First-principles data

Compound & Symmetry & Method & Remark & ΔE_mix vs. Imma Ca3SiO and Imma Ca3SiS [meV/atom] \\
\hline
Ca6Si2SO & #12 & HISS & doubtful: the cell and its end members may not have kept one structure & 42.09 \\